First-principles data

CaGeF6 [Fm-3m]; PBEsol (remark: without LO-TO splitting); maximum zone-center phonon frequency (no LO-TO splitting) 651 cm⁻¹
ordered InSe0.5S0.5, 2D sheet; rev-vdW-DF2 (remark: doubtful); VBM depth below vacuum 6.26 eV
Nd5Cu5O13 [P2/m]; HSE06 (remark: 4f moments left out); largest absolute integrated magnetization in any Cu atomic sphere 0.88 μ_B
ordered In2.5Al0.5O2 [R-3m]; r2SCAN; crystal density 6.84 g/cm³; ΔE vs. competing phases 203 meV atom⁻¹; atomization energy per atom 4.09 eV/atom; DOS(EF) 0.15 per eV per atom
CaCePa2O8 [I-4m2]; r2SCAN; electric field gradient Vzz at O -1.47 ×10²¹ V/m²; quadrupole asymmetry parameter for oxygen 0.24; magnitude of CQ(O) 0.909 MHz; highest-frequency O NQR line 0.270 MHz
LiAlSi [F-43m], mobile electrons; HSE06 + SOC; S (900 K, doping 1e+18 cm⁻³) -5 μV K⁻¹; S (900 K, doping 1e+19 cm⁻³) -246 μV K⁻¹; S (900 K, doping 1e+20 cm⁻³) -194 μV K⁻¹; S (900 K, doping 1e+21 cm⁻³) -77 μV K⁻¹
HfNiPtGa [F-43m]; r2SCAN; computed energy gap including spin-orbit interaction 0.00 eV
Ru2CuAl [Fm-3m]; r2SCAN; crystal density 9.368 g/cm³; mean NN distance 2.564 Å; unit-cell edge length a 5.920 Å; mean distance d_avg of the 12 nearest atoms from the Ru site 2.696 Å
Ta3CN2 [Ima2]; SevenNet-0 (machine-learned potential); volume 11.8 Å³ per atom
Pd2OF2 [I41/amd]; HSE06; computed minimum direct band gap 2.92 eV; computed energy gap including spin-orbit interaction 2.90 eV
CsSn4Bi3 [P4/mmm]; r2SCAN; volume 37.2 Å³ per atom
Pr(ClO3)3·2H2O [P212121]; r2SCAN+rVV10; c-axis hole effective mass 5.2 m0
HfZrAl5Si [Pmma]; r2SCAN; crystal density 5.30 g/cm³; ΔE vs. competing phases 74 meV atom⁻¹; atomization energy per atom 4.74 eV/atom; DOS(EF) 0.23 per eV per atom
Ba2SrTeO6 [R-3]; r2SCAN; highest longitudinal-optic (LO) polar mode frequency 712 cm⁻¹
YAu2Zn9 [I41/amd]; r2SCAN; DOS at EF 0.23 per eV per atom
MgInMoF6 [P-31c]; HSE06; ε_inf 2.46; optical refractive index 1.57; birefringence 0.004; below-bandgap Fresnel reflectance 0.049; electronic polarizability 11.9 Å³ per formula unit